First-principles data

| Compound | Space group | Functional | Theoretical VBM–CBM gap [eV] |
|---|---|---|---|
| Cu<sub>2</sub>Na<sub>2</sub>SeTe | P4mm, No. 99 | HSE06 hybrid DFT | 1.40 |
| Li2IrGe | F-43m | r2SCAN meta-GGA | 0.00 |